First-principles data

Crystal, Symmetry, Functional, Remark, Net moment per formula unit [μB]
tetragonal AlCsS4, P4/ncc, r²SCAN+rVV10, -, 0.00
RuAuF6, R-3m, PBEsol, another spin order may be lower, 3.00
cubic Pd6Co2B, Fm-3m, r2SCAN, -, 0.00
O'3-sodium nickelate, -, LDA+U, other calculations of this phase find no net moment, 1.0
C3O6N8, P21212, r²SCAN+D4, -, 0.00
tetragonal zinc manganite (ZnMn2O4), I4_1/amd, PBE, -, 0.00
trigonal AgTaBa, P-3m1, r2SCAN, the magnetic order is undecided, 0.02
orthorhombic Co2Sm3Ge3, Cmcm, PBEsol, 4f moments left out, 0.00
orthorhombic NiCoIrNb, Pmmm, LDA, -, 0.36
triclinic TlFeCO6Te, P1, r²SCAN+U+rVV10, -, 0.00
monoclinic ZrLuF7, P2_1, r2SCAN, -, 0.00
Sr3Ir2MnO9, P63mc, r2SCAN, -, 0.01
rhombohedral InPt4Sc3, R-3m, r2SCAN, -, 0.00
cubic RhNiHf4, F-43m, r2SCAN, -, 0.00
tetragonal AlNiMg14O16, P4/mmm, r²SCAN+U, -, 0.00
hexagonal Ni9TiZr2, P6_3/mmc, r2SCAN, -, 0.00
Mn2Co4Ga, Immm, r2SCAN, -, 11.30
LaMn6Te8, Fm-3m, r2SCAN, the magnetic order is undecided, 19.00
rhombohedral BiOsBa2O6, R-3, SOGGA, not the ground state, 3.0
monoclinic V3GdO9, C2/c, r²SCAN+rVV10, the magnetic order is undecided, 7.00
FeCuGa, Cmcm, r2SCAN, -, 0.00
trigonal Re3MoB4, P-3m1, r2SCAN, -, 0.00
trigonal Pt8CaBa7Te8O48, P312, r²SCANh, -, 0.00
YGaBr, P-3m1, r²SCAN+rVV10, -, 0.00
hexagonal SnGeTeSe, P6_3mc, r2SCAN, -, 0.00
tetragonal Sn2IrBaGe, I4mm, r2SCAN, -, 0.00
pilsenite (Bi4Te3), R-3m, r²SCAN+rVV10, -, 0.00
Ti2CrN, P63/mmc, HSE06, another spin order may be lower, 2.50
tetragonal Re2Ti, I4/mmm, r2SCAN, -, 0.00
tetragonal zinc indium telluride (ZnIn2Te4), I-4, r²SCAN+rVV10, -, 0.00
tetragonal Ti36AlN40, P-4, r2SCAN, -, 0.00
NaMnZrS3, Cmcm, r2SCAN, -, 4.00